{"formula": "AgSeS2O8", "sg": "C2/m", "xc": "r2SCAN+rVV10", "mean Bader charge on silver atoms [e]": 0.82, "mean Bader charge on selenium atoms [e]": 1.60, "mean Bader charge on sulfur atoms [e]": 3.99, "mean Bader charge on oxygen atoms [e]": -1.30}
{"formula": "Mn3V2O8 (manganese orthovanadate)", "sg": "Cmce", "xc": "r2SCAN+U", "root-mean-square displacement of Mn along one axis at 298 K [angstrom]": 0.084, "root-mean-square displacement of V along one axis at 298 K [angstrom]": 0.068, "root-mean-square displacement of O along one axis at 298 K [angstrom]": 0.089}
{"formula": "ZrVCo", "sg": "Amm2", "xc": "DFT-r2SCAN", "resistivity–mean free path product along the worst axis [×10⁻¹⁶ Ω m²]": 45.4}
{"formula": "Ba6Cu11F34", "sg": "P-1", "xc": "r2SCAN+U", "NN Cu–F separation [angstrom]": 1.86, "NN Ba–F separation [angstrom]": 2.64}